Calculated properties

| Formula | Space group | experiment | Functional | Result |
|---|---|---|---|---|
| LaNi2GeSb | P4/nmm | - | DFT (r2SCAN) | modulus of elasticity in shear 45 GPa |
| Bi2La3Te | Immm | - | DFT (r2SCAN) | modulus of elasticity in shear 30 GPa; Young's modulus E 75 GPa |
| NiCoFeV | Pmmm | - | DFT (r2SCAN) | modulus of elasticity in shear 111 GPa; Young's modulus E 278 GPa; Poisson's coefficient ν 0.25; calculated density 8.25 g cm⁻³; B 182 GPa; A^U 1.2 |
| Ta3SiC | Cmcm | - | DFT (r2SCAN) | modulus of elasticity in shear 134 GPa; Young's modulus E 341 GPa; Poisson's coefficient ν 0.28; calculated density 13.7 g cm⁻³; B 254 GPa; A^U 0.39 |
| Pt5Pd4Ru | P4/mmm | - | DFT (r2SCAN) | modulus of elasticity in shear 76.9 GPa; Young's modulus E 208 GPa; Poisson's coefficient ν 0.35; calculated density 16.7 g cm⁻³; B 235 GPa |
| PtLa6O12 | R-3 | - | DFT (r2SCAN) | modulus of elasticity in shear 51.1 GPa; Young's modulus E 135 GPa; Poisson's coefficient ν 0.32; calculated density 6.63 g cm⁻³; B 125 GPa; A^U 0.04 |
| ScAgSn2 | P4/mmm | - | DFT (r2SCAN) | modulus of elasticity in shear 20.0 GPa; Young's modulus E 55.1 GPa; Poisson's coefficient ν 0.38; calculated density 7.50 g cm⁻³; B 75.8 GPa; A^U 1.2 |
| Mn20W3C6 | R-3m | - | DFT (r2SCAN) | modulus of elasticity in shear 100 GPa; Young's modulus E 243 GPa; Poisson's coefficient ν 0.22; calculated density 9.15 g cm⁻³; B 142 GPa; A^U 0.18 |
| Rb2HgGeTe4 | I-42m | - | r2SCAN+rVV10 | modulus of elasticity in shear 11 GPa; Young's modulus E 28 GPa |
| InPt2Y5 | I4/mcm | - | DFT (r2SCAN) | modulus of elasticity in shear 19.7 GPa; Young's modulus E 53.7 GPa; Poisson's coefficient ν 0.36; calculated density 7.57 g cm⁻³; B 65.6 GPa; A^U 1.4 |
| ZnCuS2 | I-42d | - | DFT (r2SCAN) | modulus of elasticity in shear 21 GPa; Young's modulus E 57 GPa |
| 1T-stannic selenide | P-3m1 | density 6.01 g/cm³ (trigonal) | r2SCAN+rVV10 | modulus of elasticity in shear 20.0 GPa; Young's modulus E 50.0 GPa; Poisson's coefficient ν 0.25; calculated density 5.82 g cm⁻³; B 25.3 GPa; A^U 3.8 |
| Ni3Th | R-3m | - | r2SCAN+rVV10 | modulus of elasticity in shear 56 GPa; Young's modulus E 151 GPa |
| cubic vacancy-ordered double perovskite rubidium hexaiodotellurate(IV) | - | - | r2SCAN+rVV10 | modulus of elasticity in shear 7.0 GPa; Young's modulus E 18.2 GPa; Poisson's coefficient ν 0.29; calculated density 4.54 g cm⁻³; B 14.7 GPa; A^U 0.62 |
| TlK3Cl6 | P21/c | - | r2SCAN+rVV10 | modulus of elasticity in shear 6.5 GPa; Young's modulus E 17.6 GPa; Poisson's coefficient ν 0.34; calculated density 3.01 g cm⁻³; B 18.0 GPa; A^U 2.4 |
| Ag3Au3Al2 | P-62m | - | DFT (r2SCAN) | modulus of elasticity in shear 39.2 GPa; Young's modulus E 107 GPa; Poisson's coefficient ν 0.36; calculated density 11.9 g cm⁻³; B 124 GPa; A^U 0.06 |
| Pt3Fe2V | P4/mmm | - | DFT (r2SCAN) | modulus of elasticity in shear 113 GPa; Young's modulus E 291 GPa; Poisson's coefficient ν 0.29; calculated density 14.9 g cm⁻³; B 230 GPa; A^U 0.65 |
| Sn2Ba3SbO9 | P-3m1 | - | DFT (r2SCAN) | modulus of elasticity in shear 92 GPa; Young's modulus E 229 GPa |
| Zn2CdRb2GeTe6 | P212121 | - | DFT (r2SCAN) | modulus of elasticity in shear 12 GPa; Young's modulus E 32 GPa |
| chalcopyrite ZnGeAs2 | I-42d | - | DFT (r2SCAN) | modulus of elasticity in shear 44 GPa; Young's modulus E 109 GPa |
| HfTeSe | P21/m | - | r2SCAN+D4 | modulus of elasticity in shear 18 GPa; Young's modulus E 44 GPa |
| SrNa2P4O12 | P4/nbm | - | DFT (r2SCAN) | modulus of elasticity in shear 39.0 GPa; Young's modulus E 96.9 GPa; Poisson's coefficient ν 0.24; calculated density 3.08 g cm⁻³; B 61.6 GPa; A^U 0.14 |
| Au2CuF12 | C2/c | - | DFT (r2SCAN) | modulus of elasticity in shear 14.6 GPa; Young's modulus E 38.3 GPa; Poisson's coefficient ν 0.32; calculated density 5.93 g cm⁻³; B 33.3 GPa; A^U 0.83 |
| InAuCa2 | P4/mmm | - | DFT (r2SCAN) | modulus of elasticity in shear 23 GPa; Young's modulus E 60 GPa |